Computed values

Calculations on InSbO$_{4}$ (I-4, tetragonal) with DFT (r2SCAN) (remark: doubtful: it relaxed to a cell whose proportions differ from the given one's by over 8%) yield a lowest optical phonon frequency at Γ (imaginary shown as negative) of 111.4 cm-1. With DFT (r2SCAN), we obtain for MgGdAg (P-62m, hexagonal) (remark: not the ground state; doubtful: it relaxed to a cell whose proportions differ from the given one's by over 8%; without LO-TO splitting) a highest phonon wavenumber at q = 0 (without LO–TO splitting) of 255 cm-1.